Task: estimate the r2SCAN meta-GGA result for SrInRuO₅ [Fmmm].
Answer: total magnetization per formula unit 0.00 μB

Q: What does OFR2 give for Mn3Sn [Fm-3m] (remark: not the ground state)?
A: The net magnetic moment is 7.10 μB per formula unit.

Task: estimate the r2SCAN meta-GGA result for Ba₃AgZn [C2/m].
Answer: total spin moment 0.09 μB/formula unit

Q: What does r2SCAN+U+rVV10 give for TlFeF₄ [P4/mbm]?
A: The total spin moment is 0.00 μB per formula unit.

Task: estimate the HSE06 hybrid DFT result for PuSb [Fm3̄m] (remark: other calculations of this phase find no net moment).
Answer: total spin moment 5.07 μB/formula unit

Task: estimate the LDA+U result for VPb₂Cl₆ [C2/m] (remark: another spin order may be lower).
Answer: total magnetic moment 3.00 μB per formula unit

Q: What does HLE17 give for alpha-Fe₂O₃ (remark: other calculations of this phase find no net moment)?
A: The total magnetic moment is 9.99 μB per formula unit.

Task: estimate the r2SCAN meta-GGA result for K₂ReF₆ [Fm3̄m].
Answer: total magnetic moment 0.00 μB per formula unit

Q: What does r2SCAN meta-GGA give for FeIr2Ge [Fm-3m] (remark: another spin order may be lower)?
A: The net magnetic moment is 4.59 μB/formula unit.

Q: What does r2SCAN meta-GGA give for ZrCo₂P₂ [I4/mmm] (remark: other calculations of this phase find no net moment)?
A: The total magnetic moment per formula unit is 1.26 μB.

Task: estimate the r2SCAN meta-GGA result for SrLa8ThAl2N5 [P4/mmm] (remark: the magnetic order is undecided).
Answer: magnetic moment per formula unit 0.71 μB

Q: What does DFT-LDA give for VHf₂Pt₂S₁₀ [P3̄m1] (remark: another spin order may be lower)?
A: The magnetic moment is 1.01 μB per formula unit.

Task: estimate the vdW-DF-cx result for rock-salt NbC [Fm3̄m].
Answer: magnetic moment 0.00 μB/formula unit

Task: estimate the r2SCAN+U+rVV10 result for Tl23Cu8RuBr48 [P-1] (remark: the magnetic order is undecided).
Answer: magnetic moment per formula unit 1.78 μB

Task: estimate the WC result for Fe₇Ni [Im3̄m].
Answer: total magnetization per formula unit 17.70 μB

Task: estimate the PBE0 result for alpha-Co₂Si (remark: in its own antiferromagnetic order).
Answer: magnetic moment 0.00 μB/formula unit